Bi6CdTe4 in P-3m1 by r2SCAN+rVV10 → unit cell volume (Z = 1) 375.8 Å³, volume per atom 34.16 Å³
SnGeO4 in No. 65 by PBEsol → unit cell volume 129.3 Å³, number of formula units Z 2, volume per atom 10.78 Å³
Hf3ZrTi2N6 in No. 187 by PBEsol → unit cell volume 129.6 Å³, number of formula units Z 1
Cs2NaLuI6 in No. 225 by HSE06 → unit cell volume 1841 Å³, number of atoms in the cell 40
InAlN2 in No. 156 by PBE → unit cell volume 52.97 Å³, number of atoms in the cell 4
AgHg2GaS4 in No. 121 by PBEsol → unit cell volume (16 atoms) 370.5 Å³, volume per atom 23.15 Å³
TlCuHfS3 in No. 63 by r2SCAN → unit cell volume 513.6 Å³, number of atoms in the cell 24
Sc3YB2N6 in No. 8 by MACE-MPA-0 (machine-learned potential) → unit cell volume (24 atoms) 360.6 Å³
rocksalt rubidium chloride by PBE → unit cell volume 300.6 Å³, number of formula units Z 4, volume per atom 37.58 Å³
beta-gallium(II) sulfide in No. 194 by PBE+D3(BJ) → unit cell volume 174.1 Å³, number of formula units Z 4
Lu2InSi2 in No. 71 by r2SCAN → unit cell volume (10 atoms) 204.4 Å³, volume per atom 20.44 Å³
K2Ag2In in No. 71 by r2SCAN → unit cell volume (10 atoms) 311.3 Å³
Ca2SeF2 in P-3m1 by PBEsol → unit cell volume (Z = 1) 90.37 Å³
Ba2FeTe3 in No. 62 by r2SCAN+rVV10 → unit cell volume (24 atoms) 850.3 Å³
Cu3I2Cl in C2/m by r2SCAN → unit cell volume 625.9 Å³, number of atoms in the cell 24, volume per atom 26.08 Å³
Ni2AgIn3 in No. 65 by r2SCAN → unit cell volume 225.2 Å³, number of atoms in the cell 12